{"compound": "AuAs2Te", "space_group": "P2/m", "method": "r2SCAN meta-GGA", "energy above the hull (EAH) [meV/atom]": 127, "cohesive energy (E_coh) [eV/atom]": 2.79, "N(EF) [per eV per atom]": 0.40, "γ_bare [mJ/(mol K²)]": 3.72, "volumetric mass density [g/cc]": 8.71, "formation energy E_f calculated with spin–orbit coupling (SOC) [eV/atom]": 0.070}
{"compound": "MoRu2", "space_group": "P6_3/mmc", "method": "r2SCAN meta-GGA", "energy above the hull (EAH) [meV/atom]": 282, "cohesive energy (E_coh) [eV/atom]": 5.84, "N(EF) [per eV per atom]": 1.11, "γ_bare [mJ/(mol K²)]": 7.86, "volumetric mass density [g/cc]": 11.17}
{"compound": "Zr5Zn4In", "space_group": "P4/mmm", "method": "r2SCAN meta-GGA", "energy above the hull (EAH) [meV/atom]": 28, "cohesive energy (E_coh) [eV/atom]": 3.99, "N(EF) [per eV per atom]": 0.41, "γ_bare [mJ/(mol K²)]": 9.6, "volumetric mass density [g/cc]": 7.24}
{"compound": "Sr2AgCuO4", "space_group": "P4/mmm", "method": "r2SCAN meta-GGA", "energy above the hull (EAH) [meV/atom]": 11, "cohesive energy (E_coh) [eV/atom]": 4.53, "N(EF) [per eV per atom]": 0.15, "γ_bare [mJ/(mol K²)]": 2.80, "volumetric mass density [g/cc]": 6.10}
{"compound": "Cu2AsF6", "space_group": "C2/c", "method": "r²SCAN+rVV10", "energy above the hull (EAH) [meV/atom]": 137, "cohesive energy (E_coh) [eV/atom]": 3.66, "N(EF) [per eV per atom]": 0.23, "γ_bare [mJ/(mol K²)]": 4.95, "volumetric mass density [g/cc]": 4.40}
{"compound": "VPtAl2", "space_group": "P4/mmm", "method": "r2SCAN meta-GGA", "energy above the hull (EAH) [meV/atom]": 88, "cohesive energy (E_coh) [eV/atom]": 5.12, "N(EF) [per eV per atom]": 0.39, "γ_bare [mJ/(mol K²)]": 3.68, "volumetric mass density [g/cc]": 8.61, "formation energy E_f calculated with spin–orbit coupling (SOC) [eV/atom]": -0.722}
{"compound": "Mg2NiGa", "space_group": "P6_3/mmc", "method": "r2SCAN meta-GGA", "energy above the hull (EAH) [meV/atom]": 30, "cohesive energy (E_coh) [eV/atom]": 2.99, "N(EF) [per eV per atom]": 0.30, "γ_bare [mJ/(mol K²)]": 2.80, "volumetric mass density [g/cc]": 4.45}
{"compound": "NbNiB2", "space_group": "Pnma", "method": "r2SCAN meta-GGA", "energy above the hull (EAH) [meV/atom]": 0.0, "cohesive energy (E_coh) [eV/atom]": 6.54, "N(EF) [per eV per atom]": 0.23, "γ_bare [mJ/(mol K²)]": 2.20, "volumetric mass density [g/cc]": 7.52}
{"compound": "Sc5Pd4Ge6", "space_group": "Immm", "method": "r2SCAN meta-GGA", "energy above the hull (EAH) [meV/atom]": 0.0, "cohesive energy (E_coh) [eV/atom]": 4.90, "N(EF) [per eV per atom]": 0.26, "γ_bare [mJ/(mol K²)]": 9.2, "volumetric mass density [g/cc]": 6.87}
{"compound": "CaLaAu2", "space_group": "Amm2", "method": "r2SCAN meta-GGA", "energy above the hull (EAH) [meV/atom]": 10, "cohesive energy (E_coh) [eV/atom]": 4.09, "N(EF) [per eV per atom]": 0.72, "γ_bare [mJ/(mol K²)]": 6.76, "volumetric mass density [g/cc]": 8.98, "formation energy E_f calculated with spin–orbit coupling (SOC) [eV/atom]": -0.894}
{"compound": "Hf3Mn2Ga4", "space_group": "C2/m", "method": "r2SCAN meta-GGA", "energy above the hull (EAH) [meV/atom]": 48, "cohesive energy (E_coh) [eV/atom]": 4.52, "N(EF) [per eV per atom]": 0.45, "γ_bare [mJ/(mol K²)]": 9.45, "volumetric mass density [g/cc]": 10.06, "formation energy E_f calculated with spin–orbit coupling (SOC) [eV/atom]": -0.422}
{"compound": "ZrPd4Sb", "space_group": "Cmmm", "method": "r2SCAN meta-GGA", "energy above the hull (EAH) [meV/atom]": 56, "cohesive energy (E_coh) [eV/atom]": 4.76, "N(EF) [per eV per atom]": 0.37, "γ_bare [mJ/(mol K²)]": 5.28, "volumetric mass density [g/cc]": 10.53, "formation energy E_f calculated with spin–orbit coupling (SOC) [eV/atom]": -0.644}
{"compound": "Zr6Pd5Cu", "space_group": "P-1", "method": "r2SCAN meta-GGA", "energy above the hull (EAH) [meV/atom]": 67, "cohesive energy (E_coh) [eV/atom]": 5.41, "N(EF) [per eV per atom]": 0.79, "γ_bare [mJ/(mol K²)]": 22.3, "volumetric mass density [g/cc]": 8.56}
{"compound": "NiRh", "space_group": "C2/m", "method": "r2SCAN meta-GGA", "energy above the hull (EAH) [meV/atom]": 33, "cohesive energy (E_coh) [eV/atom]": 5.01, "N(EF) [per eV per atom]": 1.21, "γ_bare [mJ/(mol K²)]": 5.70, "volumetric mass density [g/cc]": 10.81}
{"compound": "Sr4CaAl9", "space_group": "R-3m", "method": "r2SCAN meta-GGA", "energy above the hull (EAH) [meV/atom]": 28, "cohesive energy (E_coh) [eV/atom]": 3.25, "N(EF) [per eV per atom]": 0.43, "γ_bare [mJ/(mol K²)]": 14.3, "volumetric mass density [g/cc]": 3.02}
{"compound": "Ba6PdPt2Au", "space_group": "R3", "method": "r2SCAN meta-GGA", "energy above the hull (EAH) [meV/atom]": 51, "cohesive energy (E_coh) [eV/atom]": 3.77, "N(EF) [per eV per atom]": 0.65, "γ_bare [mJ/(mol K²)]": 15.3, "volumetric mass density [g/cc]": 6.23, "formation energy E_f calculated with spin–orbit coupling (SOC) [eV/atom]": -0.624}